Calculations on Cr4Ru8Be3Sn (Pm-3m) with HSE06 hybrid DFT (remark: another spin order may be lower) yield a magnetic moment of 2.67 μB/formula unit. Calculations on RbBa3Bi4O12 (R-3c) with r2SCAN meta-GGA yield a magnetic moment of 0.00 μB/formula unit. With MS-PBEl, we obtain for BaPbMnO4 (I4mm, #107) a magnetic moment of 0.00 μB/formula unit. With r2SCAN meta-GGA, we obtain for PdIn (Pm-3m) a magnetic moment of 0.00 μB/formula unit.